Calculated properties

crystal  symmetry  theory  V/N [Å³/atom]
La1 Ni3 Zn2  P6/mmm, no. 191  r2SCAN  15
Cs2Pb2I2Cl3Br  Amm2  PBEsol  39